Calculated properties

HSE06 run on Ni4PtFe3 in R-3m, rhombohedral finished: density of states within about 0.4 eV of the Fermi level = 0.353 states/eV per atom, spin polarisation near the Fermi level = -52.28 %, largest spin moment on one atom = 3.297 μB
r2SCAN+rVV10 run on AuSbTe4 in C2/m finished: formation energy = -0.01 eV per atom